First-principles data

crystal, space group, case, functional, remark, result
hexagonal MoSe₂(0001) on triclinic Ca₂V₂O₇(001), -, -, r2SCAN+rVV10, -, ideal work of separation (W_sep) 0.35 J/m²; shortest distance across the interface 2.89 Å; interfacial dipole energy -0.05 eV
PuNi₄, "C2/m, No. 12", -, r2SCAN, -, magnetic polarization J 0.63 T; DOS spin polarization at E_F 67 %
RuO₄, "C2/c, No. 15", -2% biaxial strain parallel to (001), rev-vdW-DF2, -, strain energy E_s 1.777 meV per atom; average in-plane stress (tensile positive) -0.665 GPa
Cu3Ta7O19, P63/m, -, r2SCAN, -, E above hull 20 meV per atom; E_coh per atom 6.86 eV atom⁻¹; crystal density 8.61 g/cc; energy of formation including the spin-orbit interaction -2.666 eV atom⁻¹
ScHf₂Zr₇, "Immm, No. 71", -, r2SCAN, -, Im ε_inter at ħω = 3 eV 16; Im ε_inter at ħω = 5 eV 7.4
Ba₂GaGeN, "P2₁/m, No. 11", temp. 300 K, r2SCAN+rVV10, -, lattice contribution to the thermal conductivity parallel to a 2.3 W/mK; b-axis lattice thermal conductivity 3.9 W/mK; lattice thermal conductivity along the c axis 2.0 W/mK
Ti3Pt4Sb4, I-42m, at 300 K, r2SCAN, -, cutoff frequency for 50% of the phonon heat transport in 100 nm grains 57 cm-1; cutoff frequency for 90% of the phonon heat transport in 100 nm grains 105 cm-1
ScPt₂Si₂, "I4/mmm, No. 139", cell parameters taken from ScNi₂Si₂, r2SCAN, -, lowest q = 0 optical phonon frequency ν_opt (minus sign if imaginary) 89.03 cm-1
HfZrMoS6, P-31c, -, rev-vdW-DF2, "doubtful: the cells may be in different spin or electronic states, so their differences needn't come from the stated change", density of states within about 0.4 eV of the Fermi energy 0.496 states/eV per atom; energy per atom referenced to the P312 atomic arrangement -3.954 meV per atom
Ba₈IrPt₂Au, "Cmmm, No. 65", -, r2SCAN, -, hyperbolic window width 0.00 eV; average interband contribution to Im(ε) in the 800–2500 nm range 21
Ba2SrSn2Sb4, C2/m, -, r2SCAN+rVV10, -, resistivity–mean free path product along the worst axis 152 ×10⁻¹⁶ Ω m²
P-62m Pt2Ge(10-11) on P21/c HfO2(11-1), -, -, r2SCAN+rVV10 with HSE06 band edges, this method failed a lab check: a barrier's change between two metals on one substrate, electron Schottky barrier 2.45 eV; hole Schottky barrier 3.22 eV